Ba<sub>8</sub>Au<sub>2</sub>P (space group C2/m) by DFT (r2SCAN) -> total magnetic moment per atom 0.1 μB per atom
Sc<sub>5</sub>GaN<sub>6</sub> (space group P4/mmm) by DFT (r2SCAN) -> volume 11 Å3/atom
LaCu<sub>2</sub>ZnGa (space group I-4m2) by DFT (r2SCAN) -> V<sub>zz</sub>(La) 6.47 ×10²¹ V/m², η<sub>Q</sub>(La) 0.00, magnitude of the La quadrupole coupling constant 32.2 MHz, La NQR frequency ν<sub>NQR</sub> (highest line) 6.90 MHz, V<sub>zz</sub>(Cu) 2.17 ×10²¹ V/m², η<sub>Q</sub>(Cu) 0.55
Ti<sub>6</sub>Ga<sub>2</sub>O (space group P-3m1) by DFT (LDA) (remark: without LO-TO splitting) -> maximum zone-center phonon frequency (no LO-TO splitting) 534 cm^-1
BaZn2V2O8 (space group R-3) by DFT (r2SCAN) -> calculated VBM–CBM gap 3.4 eV
SrCaNI (space group P-3m1), (0001) biaxial strain, ε = -1.5% by DFT (r2SCAN) -> minimum optical phonon frequency ω<sub>min</sub> at the Γ point (imaginary modes negative) 49.49 cm^-1, average ε<sub>∞</sub> 5.144, long-wavelength refractive index n<sub>∞</sub> averaged over polarisation directions 2.268, optical anisotropy Δn (n<sub>e</sub> − n<sub>o</sub>) 0.011
HfO<sub>2</sub> (space group Pca2<sub>1</sub>), Ta<sub>Hf</sub>–Zr<sub>Hf</sub> by PBE0 -> binding energy (Ta<sub>Hf</sub> (q = +1) + Zr<sub>Hf</sub> (q = 0) → (Ta<sub>Hf</sub>–Zr<sub>Hf</sub>) (q = +1), energy cost of separating the pair) 0.01 eV, binding energy (Ta<sub>Hf</sub> (q = 0) + Zr<sub>Hf</sub> (q = 0) → (Ta<sub>Hf</sub>–Zr<sub>Hf</sub>) (q = 0), energy cost of separating the pair) 0.01 eV, binding energy (Ta<sub>Hf</sub> (q = -1) + Zr<sub>Hf</sub> (q = 0) → (Ta<sub>Hf</sub>–Zr<sub>Hf</sub>) (q = -1), energy cost of separating the pair) 0.02 eV
Ba<sub>2</sub>Pt<sub>4</sub>Zn<sub>3</sub>Ga (space group P-4m2) by DFT (r2SCAN) -> DOS(E<sub>F</sub>) (with SOC) 0.41 per eV per atom
brannerite-type CdV<sub>2</sub>O<sub>6</sub> (space group C2/m), T = 600 K by DFT (r2SCAN) -> κ<sub>lat</sub> 2.6 W m-1 K-1, lattice thermal conductivity without isotope scattering 2.6 W m-1 K-1, lattice thermal conductivity at a grain size of 100 nm 2.4 W m-1 K-1, lattice heat diffusivity 0.82 mm²/s, heat capacity at constant volume (C<sub>v</sub>) 3.16 MJ/(m³ K), heat-capacity-weighted anharmonic phonon linewidth as a percentage of frequency 6.7
LaMgAgZn (space group F-43m) by DFT (r2SCAN) -> ε″ (interband, 0.5 eV) 48, ε″ (interband, 0.75 eV) 34, ε″ (interband, 1 eV) 27, ε″ (interband, 1.25 eV) 24, ε″ (interband, 1.5 eV) 31, ε″ (interband, 2 eV) 14
HfZr3O8 (space group P-1), (102) surface, ending in 4 O over 2 O by DFT (r2SCAN) -> change in distance of the outermost O atoms from the slab midplane on relaxation -0.08 angstrom
Hf<sub>2</sub>N<sub>2</sub>Te(10-12) surface (space group P-3m1) by r2SCAN+rVV10 -> surface energy per unit area 1.1 J/m^2